Computed values

## Sr₆InCr(BO₃)₆ (R3̄, No. 148)
r2SCAN+U results
gap slope with pressure: 14.4 meV/GPa
theoretical gap slope with log volume: -1.37 eV
theoretical least direct gap slope with log volume: -1.31 eV
log moment slope with log volume: 0.07
hydrostatic bulk modulus: 95.1 GPa